compound	symmetry	system	theory	remark	result
ZrO2	P42/nmc	P on O's site, in the growth that favours it most	r2SCAN with HSE06 band edges	further charges may be stable	ΔE_f(q = +3) with the Fermi energy at the VBM -5.43 eV; ΔE_f(q = +2) with the Fermi energy at the VBM -1.74 eV; ΔE_f(q = +1) with the Fermi energy at the VBM 1.02 eV; ΔE_f(q = 0) with the Fermi energy at the VBM 5.33 eV; ΔE_f(q = -1) with the Fermi energy at the VBM 8.33 eV
trigonal BiSnSbO6	P-31c	vacancy on the Sb sublattice, in the growth that favours it most	r2SCAN with HSE06 band edges	-	ΔE_f(q = -5) with the Fermi energy at the VBM 13.85 eV
Na6CdCl8	Fm-3m	In on Cd's site, in the growth that favours it most	r2SCAN with HSE06 band edges	further charges may be stable	ΔE_f(q = +1) with the Fermi energy at the VBM -3.04 eV; ΔE_f(q = 0) with the Fermi energy at the VBM 0.77 eV; ΔE_f(q = -1) with the Fermi energy at the VBM 4.55 eV
CaB4O7	Pmn21	Cl on O's site, site 2a at 0 0.78 0.6, in the growth that favours it most	r2SCAN with HSE06 band edges	further charges may be stable	ΔE_f(q = +1) with the Fermi energy at the VBM -0.34 eV; ΔE_f(q = -1) with the Fermi energy at the VBM 10.82 eV
hexagonal CaAgP	P-62m	vacancy on the Ca sublattice, in the growth that favours it most	r2SCAN with HSE06 band edges	-	ΔE_f(q = 0) with the Fermi energy at the VBM 1.12 eV; ΔE_f(q = -1) with the Fermi energy at the VBM 1.14 eV; ΔE_f(q = -2) with the Fermi energy at the VBM 1.23 eV
sapphire (alumina)	-	Cr at the Al position, in the growth that favours it most	r2SCAN with HSE06 band edges	further charges may be stable	ΔE_f(q = +2) with the Fermi energy at the VBM -2.54 eV; ΔE_f(q = +1) with the Fermi energy at the VBM -1.68 eV; ΔE_f(q = 0) with the Fermi energy at the VBM 0.29 eV; ΔE_f(q = -1) with the Fermi energy at the VBM 6.69 eV; ΔE_f(q = -2) with the Fermi energy at the VBM 14.54 eV
tetragonal Sr6Al7O16F	I-42d	La at the Sr position, site 8c at 0 0 0.3, in the growth that favours it most	r2SCAN with HSE06 band edges	further charges may be stable	ΔE_f(q = +1) with the Fermi energy at the VBM -3.99 eV
monoclinic La5O2NS4	C2/m	C at the N position, in the growth that favours it most	r2SCAN with HSE06 band edges	further charges may be stable	ΔE_f(q = 0) with the Fermi energy at the VBM 2.30 eV; ΔE_f(q = -1) with the Fermi energy at the VBM 3.76 eV
CdZnS2	Pna21	Ni on Zn's site, in the growth that favours it most	r2SCAN with HSE06 band edges	-	ΔE_f(q = +2) with the Fermi energy at the VBM 0.64 eV; ΔE_f(q = +1) with the Fermi energy at the VBM -0.11 eV; ΔE_f(q = 0) with the Fermi energy at the VBM 0.45 eV; ΔE_f(q = -1) with the Fermi energy at the VBM 2.78 eV; ΔE_f(q = -2) with the Fermi energy at the VBM 6.41 eV
monoclinic Pr2(HPO3)3·H2O	P21/c	O self-interstitial, in equilibrium with the phases into which the crystal would decompose	r2SCAN with HSE06 band edges	-	ΔE_f(q = +2) with the Fermi energy at the VBM 3.63 eV; ΔE_f(q = +1) with the Fermi energy at the VBM 3.63 eV; ΔE_f(q = 0) with the Fermi energy at the VBM 4.74 eV; ΔE_f(q = -1) with the Fermi energy at the VBM 7.80 eV; ΔE_f(q = -2) with the Fermi energy at the VBM 11.86 eV
Ge3O4	P42/mbc	O vacancy, site 8g at 0.33 0.83 0.25, in the growth that favours it most	r2SCAN with HSE06 band edges	further charges may be stable	ΔE_f(q = +2) with the Fermi energy at the VBM -0.14 eV; ΔE_f(q = +1) with the Fermi energy at the VBM 0.60 eV; ΔE_f(q = 0) with the Fermi energy at the VBM 1.74 eV; ΔE_f(q = -1) with the Fermi energy at the VBM 3.94 eV; ΔE_f(q = -2) with the Fermi energy at the VBM 6.24 eV
tetragonal BaDy2PdO5	P4/mbm	Pd-on-Ba antisite defect, in the growth that favours it most	r2SCAN with HSE06 band edges	-	ΔE_f(q = +2) with the Fermi energy at the VBM 2.12 eV; ΔE_f(q = +1) with the Fermi energy at the VBM 2.08 eV; ΔE_f(q = -1) with the Fermi energy at the VBM 4.09 eV; ΔE_f(q = -2) with the Fermi energy at the VBM 6.79 eV